- SrAu2Sn3 in C2/m: r²SCAN DOS at the Fermi level (SOC included) 0.33 per eV per atom
- ScTi3Mn8 in C2/m: r²SCAN calculated density 5.81 g cm⁻³, cohesive energy (E_coh) 3.75 eV per atom, density of states at the Fermi energy 0.71 per eV per atom
- Cs2AuSn in I-4c2: r²SCAN formation energy -0.35 eV per atom
- (210)-oriented half-Heusler ScPdBi surface: r²SCAN surface energy per unit area 1.19 J m⁻²
- MgAuF5 in P-1: r²SCAN r.m.s. amplitude of vibration of magnesium parallel to the a axis at 298 K 0.084 angstrom, root-mean-square displacement of magnesium atoms along b at 298 K 0.101 angstrom, Mg c-axis RMS displacement at 298 K 0.102 angstrom, r.m.s. amplitude of vibration of gold parallel to the a axis at 298 K 0.097 angstrom, root-mean-square displacement of gold atoms along b at 298 K 0.094 angstrom, Au c-axis RMS displacement at 298 K 0.095 angstrom
- La2MgNi3P4 in P-4m2: r²SCAN occupied P 3p band center relative to the Fermi level -4.12 eV
- Sc3Ru in Cmcm: r²SCAN spectral position of the reflectivity minimum 480 nm, R_min at the reflectivity dip 48 %
- Y2ScAlC in P4/mmm: r²SCAN ε2 at 3 eV excluding the intraband (Drude) term 13, ε2 at 5 eV excluding the intraband (Drude) term 6.1
- glassy P14Te39Se47: r²SCAN+rVV10 (remark: a learned potential made the glass) harmonic heat capacity at 500 K 0.268 J/(g K), harmonic heat capacity at 600 K 0.270 J/(g K)
- ordered YAs0.5Sb0.5 in P-6m2: r²SCAN near-Fermi-level density of states (DOS, window half-width ≈ 0.4 eV) 0.141 states/eV per atom, total energy with respect to the P63/mmc-ordered phase 36.20 meV/atom
- CuAu-I ordered InGaAs2 in P-4m2, Si on In's site next to Si on In's site, an ordered alloy: HSE (remark: shallow levels aren't counted) only stable charge state 2 e
- Sc2TeS2 in Immm, electrons in the conduction band: HSE06+SOC maximum power factor divided by relaxation time at 300 K 9.0 ×10¹⁰ W/(m K² s), maximum power factor divided by relaxation time at 600 K 27 ×10¹⁰ W/(m K² s), maximum power factor divided by relaxation time at 900 K 49 ×10¹⁰ W/(m K² s)
- F-43m ScNiSb(100) on Pm-3m SrTiO3(100): r²SCAN+rVV10 with HSE06 band edges VBO (ScNiSb relative to SrTiO3) 3.28 eV, CBO (ScNiSb relative to SrTiO3) 0.309 eV
- HfGeTe4 in Cmc2_1: Boltzmann equation in r²SCAN+rVV10 off-diagonal share of the lattice thermal conductivity at 300 K from r2SCAN Boltzmann transport 1.47 %, maximum-to-minimum directional phonon thermal conductivity ratio at 300 K from vdW-corrected r²SCAN 6.7, smallest principal value of the lattice thermal conductivity tensor at 300 K from the Boltzmann transport equation with r²SCAN 0.96 W/m·K, r2SCAN+vdW average phonon linewidth-to-frequency ratio at 300 K 1.2 %, κl,avg (300 K, phonon BTE, r2SCAN) 3.28 W/m·K
- Sr4Ir2Zn3 in C2/m: r²SCAN mean Bader basin volume V_Bader of Sr 26.0 Å^3, mean Bader basin volume V_Bader of Ir 31.0 Å^3, mean Bader basin volume V_Bader of Zn 25.1 Å^3
- Sr2MnNbO6 in Pnma: r²SCAN+U largest local spin moment inside an integration sphere 3.29 Bohr magnetons, total energy of the lowest non-AM ordering minus that of the lowest AM ordering -16 meV per magnetic atom